Computed values

Sr2CaMgO4 [Cmmm] | rigid-ion Morse (force field) | cell volume 235.2 Å³ | number of formula units Z 2
Mg$_4$Ta$_2$O$_9$ [P$\bar{3}$, no. 147] | MACE-MPA-0 (machine-learned potential) (remark: doubtful) | cell volume 347.9 Å³ | number of formula units Z 2 | volume per atom 11.60 Å³
L12 ErPt$_3$ | BEEF-vdW | cell volume (4 atoms) 70.24 Å³
TaNb$_2$C$_3$ [Immm, no. 71] | PBEsol | cell volume 131.9 Å³ | number of formula units Z 2
CdBeSeTe [R3m, no. 160] | r²SCAN+rVV10 | cell volume (hexagonal axes, 12 atoms) 304.0 Å³
Lu$_3$InO$_4$F$_4$ [P1, no. 1] | r²SCAN | cell volume 157.9 Å³ | number of atoms in the cell 12 | volume per atom 13.16 Å³
Pt$_3$Ni$_3$Mg$_2$ [Pmmm, no. 47] | PBEsol | cell volume (Z = 1) 107.2 Å³
Hg$_3$In$_2$Se$_6$ [R3, no. 146] | r²SCAN+rVV10 | cell volume (hexagonal axes, Z = 3) 951.7 Å³ | volume per atom 28.84 Å³
Ag$_2$CuIn [P4/mmm, no. 123] | SCAN | cell volume (Z = 1) 66.64 Å³
TaWMo [Fmm2, no. 42] | PBEsol | cell volume (12 atoms) 194.3 Å³ | volume per atom 16.19 Å³
Ba5Mg6 [P-6m2] | PET-OMat-S (machine-learned potential) | cell volume (Z = 1) 442.6 Å³
AgNO3 [P212121] | HSE06+D3 | cell volume 261.2 Å³ | number of atoms in the cell 20
Sc$_4$O [P6$_3$/mmc, no. 194] | PBEsol | cell volume (Z = 4) 369.4 Å³ | volume per atom 18.47 Å³
Sb [Im-3m] | MACE-MPA-0 (machine-learned potential) | cell volume (2 atoms) 53.62 Å³
CaAuLi [Imm2, no. 44] | HSE06 | cell volume 269.6 Å³ | number of atoms in the cell 12
LiGaO2 [Pna21] | LDA | cell volume 164.6 Å³ | number of atoms in the cell 16 | volume per atom 10.29 Å³